Computed values

* As2 In2 Sr1 [P2/m]: derived from AMSET without the carriers' screening of phonons (r2SCAN's bands fitted to HSE06's, with spin-orbit coupling), and from the phonons' Boltzmann equation (r2SCAN) maximum n-type thermoelectric figure of merit at 600 K (κL scaled from 300 K) 0.219